* Ba2Ga3Zn (Fmmm, no. 69): r2SCAN zinc electric field gradient (Vzz) 6.69 ×10²¹ V/m², asymmetry parameter of the electric field gradient at Zn 0.05, unsigned quadrupole coupling constant (QCC) of Zn 19.7 MHz, highest-frequency Zn NQR line 5.92 MHz
* Ag3La4Zn2 (P-3m1, no. 164): r2SCAN zinc electric field gradient (Vzz) -0.29 ×10²¹ V/m², asymmetry parameter of the electric field gradient at Zn 0.00, unsigned quadrupole coupling constant (QCC) of Zn 0.847 MHz, highest-frequency Zn NQR line 0.254 MHz